When HfNb2CrC4 in C2/m is calculated with PBEsol+DMFT, the largest long-lived d-shell local moment in the paramagnetic state is 1.853 Bohr magnetons and the largest instantaneous d-shell moment m_inst is 2.515 Bohr magnetons.
When a Nᵢ center in wurtzite aluminium nitride is calculated with HSE, the (+2/+1) charge transition level above the VBM is 0.42 eV, the (+2/+1) charge transition level below the CBM is 5.18 eV, the (+1/0) charge transition level above the VBM is 2.22 eV, the (+1/0) charge transition level below the CBM is 3.38 eV, the (0/-1) charge transition level above the VBM is 2.74 eV and the (0/-1) charge transition level below the CBM is 2.86 eV.
We ran r²SCAN on Ca3Cu2Sn3 in Cmcm and found that its N(E_F) is 0.35 per eV per atom.
When a Znᵢ center in cubic scandium sesquioxide is calculated with r²SCAN with HSE06 band edges (remark: further charges may be stable), the emission bandwidth at 300 K for hole capture by a center of charge 0 is 0.68 eV.
We ran HSE on a V_O (q = 0) center (site 2 of 6) in triclinic CsP₂H₃O₆ in P1̄, No. 2 (24-atom simulation cell) and found that its average outward relaxation of the first-neighbor shell around the defect is -1.046 Å and its displacement d_max of the most displaced host atom is 1.065 Å.
We ran r²SCAN+rVV10 on triclinic C₃H₈N₁₀O in P1̄, No. 2 and found that its O-site V_zz is 13.2 ×10²¹ V/m², its electric field gradient asymmetry η at the oxygen nucleus is 0.67, its magnitude of e²qQ/h at the O site is 8.15 MHz and its max. NQR freq. (O) is 2.28 MHz.
When In0.3125Ga0.6875P/ZnSe0.75Te0.25 on Ge(110) is calculated with HSE06+SOC, the valence band offset ΔE_v (positive if lower in ZnSe₀.₇₅Te₀.₂₅) is 0.0310 eV, the calculated band gap E_g of In₀.₃₁₂₅Ga₀.₆₈₇₅P is 1.93 eV and the calculated band gap E_g of ZnSe₀.₇₅Te₀.₂₅ is 1.95 eV.
When Li4AmSb2 in R-3m is calculated with r²SCAN, the formation energy is -0.8 eV per atom.